Simulation summary

Task: estimate the r²SCAN result for K4Ga4Sn12Ge7 (space group P-43n).
Answer: volume of the unit cell 1556 Å³ and number of atoms in the cell 54